{"formula": "FeCrO4", "sg": "I-4", "xc": "r2SCAN+U", "largest atomic moment [μB]": 3.70, "magnetisation [T]": 0.42, "lead of parallel spins over the best other order [meV per magnetic atom]": -158}
{"formula": "monoclinic PtK₃O₂", "sg": "C2/m", "xc": "r2SCAN", "remark": "the magnetic order is undecided", "largest atomic moment [μB]": 0.40, "magnetisation [T]": 0.09, "lead of parallel spins over the best other order [meV per magnetic atom]": 0.0}
{"formula": "orthorhombic Mn₂MoB", "sg": "Cmcm", "xc": "r2SCAN", "largest atomic moment [μB]": 2.40, "magnetisation [T]": 0.00, "size of the spin polarisation at Fermi level [%]": 0.0, "lead of parallel spins over the best other order [meV per magnetic atom]": -59}
{"formula": "monoclinic CoNaCsI₄", "sg": "P2₁", "xc": "r2SCAN+rVV10", "largest atomic moment [μB]": 2.44, "magnetisation [T]": 0.00, "lead of parallel spins over the best other order [meV per magnetic atom]": -4}
{"formula": "VF2", "sg": "P-3m1", "xc": "r2SCAN+rVV10", "largest atomic moment [μB]": 2.25, "magnetisation [T]": 0.00, "lead of parallel spins over the best other order [meV per magnetic atom]": -16}
{"formula": "Zr2Cu", "sg": "P6222", "xc": "r2SCAN", "remark": "the magnetic order is undecided", "largest atomic moment [μB]": 0.08, "magnetisation [T]": 0.03, "size of the spin polarisation at Fermi level [%]": 6, "lead of parallel spins over the best other order [meV per magnetic atom]": 1}
{"formula": "trigonal VKTe₂", "sg": "P3̄m1", "xc": "PBE", "largest atomic moment [μB]": 2.09, "magnetisation [T]": 0.19, "size of the spin polarisation at Fermi level [%]": 99, "lead of parallel spins over the best other order [meV per magnetic atom]": 2}
{"formula": "tetragonal K₂TaCl₆ (potassium hexachlorotantalate(IV))", "sg": "I4/mmm", "xc": "r2SCAN+rVV10", "largest atomic moment [μB]": 0.53, "magnetisation [T]": 0.00, "lead of parallel spins over the best other order [meV per magnetic atom]": -8}
{"formula": "tetragonal TiMnPb₂O₆", "sg": "I4mm", "xc": "r2SCAN", "largest atomic moment [μB]": 2.36, "magnetisation [T]": 0.00, "lead of parallel spins over the best other order [meV per magnetic atom]": -20}
{"formula": "orthorhombic MnMgCl₄", "sg": "Fdd2", "xc": "r2SCAN+U", "largest atomic moment [μB]": 4.49, "magnetisation [T]": 0.00, "lead of parallel spins over the best other order [meV per magnetic atom]": -15}
{"formula": "monoclinic TcKF₄", "sg": "P2₁/c", "xc": "r2SCAN+rVV10", "largest atomic moment [μB]": 2.24, "magnetisation [T]": 0.00, "lead of parallel spins over the best other order [meV per magnetic atom]": -27}
{"formula": "CsGdAlCl7", "sg": "R-3", "xc": "r2SCAN", "largest atomic moment [μB]": 6.95, "magnetisation [T]": 0.00, "lead of parallel spins over the best other order [meV per magnetic atom]": -2}